Simulation summary

Sc3AlO6 [R-3] by r²SCANh -> unit cell volume (hexagonal axes) 655.2 Å³, number of atoms in the cell 60